{"formula": "Cu2HgSiSTe2Se", "sg": "Cm", "case": "+2.4% shear strain between [001] and [010]", "xc": "PET-OMat-S (machine-learned potential)", "lowest optical phonon at the zone centre (negative if imaginary) [cm⁻¹]": 19.83}
{"formula": "Pt3Pd7", "sg": "Amm2", "xc": "EAM (force field)", "lowest optical phonon at the zone centre (negative if imaginary) [cm⁻¹]": 73.32}